{"formula": "Ti4SiAl3", "sg": "Cmmm", "xc": "DFT (PBEsol)", "volume of the conventional unit cell (16 atoms) [Å³]": 243.7}
{"formula": "Ga2SbAs", "sg": "P-4m2", "xc": "PET-OMat-S (machine-learned potential)", "volume of the conventional unit cell [Å³]": 214.7, "number of atoms in the cell": 8}
{"formula": "Cu2BiAgF8", "sg": "I422", "xc": "r2SCAN+U", "volume of the conventional unit cell [Å³]": 322.3, "number of atoms in the cell": 24}
{"formula": "Mg7CaO2F12", "sg": "Pm", "xc": "SevenNet-0 (machine-learned potential)", "volume of the conventional unit cell (22 atoms) [Å³]": 250.9}
{"formula": "GaIn3Te4", "sg": "P3m1", "xc": "PET-OMAD-S+D3(BJ) (machine-learned potential)", "volume of the conventional unit cell [Å³]": 501.9, "number of formula units Z": 2, "volume per atom [Å³]": 31.37}
{"formula": "Cd2Zn3S5", "sg": "Cm", "xc": "DFT (PBEsol)", "volume of the conventional unit cell [Å³]": 427.5, "number of formula units Z": 2, "volume per atom [Å³]": 21.37}
{"formula": "ZrCu4Al", "sg": "F-43m", "xc": "DFT (r2SCAN)", "volume of the conventional unit cell [Å³]": 330.5, "number of atoms in the cell": 24, "volume per atom [Å³]": 13.77}
{"formula": "manganese(II) oxide (MnO)", "sg": "P4_2/mnm", "xc": "r2SCAN+U", "volume of the conventional unit cell [Å³]": 111.6, "number of atoms in the cell": 8}
{"formula": "Nb3TaN4", "sg": "P-6m2", "xc": "DFT (PBE)", "volume of the conventional unit cell (8 atoms) [Å³]": 85.81, "volume per atom [Å³]": 10.73}
{"formula": "IrZrScMg", "sg": "F-43m", "xc": "DFT (PBEsol)", "volume of the conventional unit cell (Z = 4) [Å³]": 293.3, "volume per atom [Å³]": 18.33}
{"formula": "Zn2Pd", "sg": "P-3m1", "xc": "SevenNet-0 (machine-learned potential)", "volume of the conventional unit cell (Z = 1) [Å³]": 45.17}
{"formula": "HfSnO4", "sg": "Cmmm", "xc": "MACE-MPA-0 (machine-learned potential)", "volume of the conventional unit cell [Å³]": 152.3, "number of atoms in the cell": 12}